According to DFT-PBEsol, the lithium niobium bismuth oxide Li2NbBiO6 (R3) has a unit cell volume (hexagonal axes, Z = 3) of 353.6 Å³.
At the r2SCAN+rVV10 level, YBrF2 (R-3m) shows a cell volume V (hexagonal axes, Z = 6) of 418.3 Å³.
At the DFT (r2SCAN) level, the lithium lanthanum germanide Li2LaGe2 (I4/mmm) shows a unit cell volume (Z = 2) of 205.8 Å³.
At the SevenNet-l3i5 (machine-learned potential) level, the nickel tin fluoride NiSnF6 (R-3) shows a unit-cell volume (hexagonal axes) of 338.7 Å³ and a number of atoms in the cell of 24.